compound	symmetry	functional	result
OsTe2Cl12	P-1	r²SCAN+rVV10	conventional cell volume 399.6 Å³; number of formula units Z 1; volume per atom 26.64 Å³
La3Cu4P4O2	I4/mmm	MACE-MPA-0 (machine-learned potential)	conventional cell volume 434.7 Å³; number of atoms in the cell 26
scandium niobate	C2/m	LC-ωPBE	conventional cell volume 324.9 Å³; number of atoms in the cell 24; volume per atom 13.54 Å³
BeGa2GeN4	Pna2_1	r2SCAN	conventional cell volume 327.7 Å³; number of atoms in the cell 32